Simulation summary

| compound | symmetry | functional | result |
|---|---|---|---|
| RuRh | P-3m1 | DFT (r2SCAN) | E_above_hull 0.0 meV per atom; E_coh 5.88 eV atom⁻¹; total density of states (TDOS) at EF 1.02 per eV per atom; γ_bare 4.82 mJ/(mol K²); ρ_calc 12.43 g cm⁻³ |
| Ti4MoGa3 intermetallic | I4/mmm | DFT (r2SCAN) | E_above_hull 43 meV per atom; E_coh 4.57 eV atom⁻¹; total density of states (TDOS) at EF 0.58 per eV per atom; γ_bare 10.96 mJ/(mol K²); ρ_calc 6.63 g cm⁻³ |
| Sc4BiP3 (scandium bismuth phosphide) | P63/mmc | DFT (r2SCAN) | E_above_hull 0.0 meV per atom; E_coh 5.05 eV atom⁻¹; total density of states (TDOS) at EF 0.28 per eV per atom; γ_bare 5.20 mJ/(mol K²); ρ_calc 4.86 g cm⁻³; formation enthalpy with spin-orbit coupling -1.480 eV atom⁻¹ |
| La2YSi2 | P4/mbm | DFT (r2SCAN) | E_above_hull 0.0 meV per atom; E_coh 5.02 eV atom⁻¹; total density of states (TDOS) at EF 0.62 per eV per atom; γ_bare 7.25 mJ/(mol K²); ρ_calc 5.19 g cm⁻³ |
| Ca3Al4Si6 (calcium aluminum silicide) | P-3m1 | DFT (r2SCAN) | E_above_hull 17 meV per atom; E_coh 4.10 eV atom⁻¹; total density of states (TDOS) at EF 0.12 per eV per atom; γ_bare 3.6 mJ/(mol K²); ρ_calc 2.41 g cm⁻³ |
| Cu4Ga3 intermetallic | R-3 | DFT (r2SCAN) | E_above_hull 104 meV per atom; E_coh 3.46 eV atom⁻¹; total density of states (TDOS) at EF 0.26 per eV per atom; γ_bare 4.34 mJ/(mol K²); ρ_calc 8.44 g cm⁻³ |
| Ti2NiIr9 intermetallic | P4/mmm | DFT (r2SCAN) | E_above_hull 45 meV per atom; E_coh 7.00 eV atom⁻¹; total density of states (TDOS) at EF 0.89 per eV per atom; γ_bare 25.1 mJ/(mol K²); ρ_calc 18.61 g cm⁻³; formation enthalpy with spin-orbit coupling -0.490 eV atom⁻¹ |
| La4GeSeS2 | P2/m | r2SCAN+rVV10 | E_above_hull 15 meV per atom; E_coh 5.82 eV atom⁻¹; total density of states (TDOS) at EF 0.37 per eV per atom; γ_bare 7.04 mJ/(mol K²); ρ_calc 5.84 g cm⁻³ |
| Fe3Ni2Pd2 intermetallic | Cmmm | DFT (r2SCAN) | E_above_hull 97 meV per atom; E_coh 4.53 eV atom⁻¹; total density of states (TDOS) at EF 0.61 per eV per atom; γ_bare 10.08 mJ/(mol K²); ρ_calc 9.25 g cm⁻³ |
| Bi2Cu2ScO4Te2 | I4/mmm | r2SCAN+rVV10 | E_above_hull 25 meV per atom; E_coh 4.52 eV atom⁻¹; total density of states (TDOS) at EF 0.16 per eV per atom; γ_bare 4.1 mJ/(mol K²); ρ_calc 7.93 g cm⁻³; formation enthalpy with spin-orbit coupling -1.356 eV atom⁻¹ |
| Sr3Rh2O7 (strontium rhodium oxide) | Ccce | DFT (r2SCAN) | E_above_hull 10 meV per atom; E_coh 5.07 eV atom⁻¹; total density of states (TDOS) at EF 0.37 per eV per atom; γ_bare 10.6 mJ/(mol K²); ρ_calc 6.15 g cm⁻³ |
| SrPtGa4 intermetallic | Cmcm | DFT (r2SCAN) | E_above_hull 79 meV per atom; E_coh 3.73 eV atom⁻¹; total density of states (TDOS) at EF 0.28 per eV per atom; γ_bare 4.02 mJ/(mol K²); ρ_calc 7.93 g cm⁻³; formation enthalpy with spin-orbit coupling -0.584 eV atom⁻¹ |